First-principles data

According to r2SCAN meta-GGA, PtCuAu (Cmcm) has a bulk resistivity times mean free path along the axis where the product is largest of 10.5 ×10⁻¹⁶ Ω m².

At the r2SCAN meta-GGA level, YMgPt2P2 (P63/mmc) shows a bulk resistivity times mean free path along the axis where the product is largest of 17.5 ×10⁻¹⁶ Ω m².

According to r2SCAN meta-GGA, MgTiAl2 (P4/mmm) has a bulk resistivity times mean free path along the axis where the product is largest of 35.2 ×10⁻¹⁶ Ω m².

At the r2SCAN meta-GGA level, Y3Mg2Ru (Cmmm) shows a bulk resistivity times mean free path along the axis where the product is largest of 36.6 ×10⁻¹⁶ Ω m².